Computed values

formula  space group  theory  computed direct band gap [eV]
PdICl  No. 156  hybrid DFT (HSE06)  1.61
Ti$_{2}$SiO$_{6}$  No. 136  DFT (r2SCAN)  1.83